| Compound | Symmetry | Method | Unit cell volume (24 atoms) [Å³] |
|---|---|---|---|
| Al6Pd4RuCo | I4/mmm | MACE-MPA-0 (machine-learned potential) | 331.2 |